Calculated properties

[AMSET without the carriers' screening of phonons (r²SCAN's bands fitted to HSE06's, with spin-orbit coupling)] Nb₂Au₃Cu₃Te₈ (space group R3m, no. 160), temperature: 600, bands: hse06, carriers: holes, doping: 19: AMSET hole drift mobility at T = 600 K = 141 cm²/(V s), second-best-axis μp at 600 K computed with AMSET = 147 cm²/(V s), polar optical phonon (POP) fraction of intrinsic hole scattering at 600 K = 88 %, Fröhlich scattering rate for holes in the pristine material at 600 K = 21.3 per ps, hole mobility at p = 10¹⁹ cm⁻³ and 600 K (AMSET) = 83 cm²/(V s), p-type conductivity at p = 10¹⁹ cm⁻³ and 600 K (AMSET) = 133 S/cm
[AMSET without the carriers' screening of phonons (r²SCAN's bands fitted to HSE06's, with spin-orbit coupling)] orthorhombic zinc tin nitride (space group Pna2₁, no. 33): AMSET hole drift mobility at T = 600 K = 11 cm²/(V s), p-type PF_max (AMSET, 600 K) = 17.6 μW/(cm K²), Seebeck coefficient calculated with AMSET at 600 K and a hole concentration of 10¹⁹ cm⁻³ = 477 μV/K, peak p-type ZT at 600 K with an assumed lattice thermal conductivity = 0.66, second-best-axis μp at 600 K computed with AMSET = 10 cm²/(V s), Fröhlich scattering rate for holes in the pristine material at 600 K = 106.1 per ps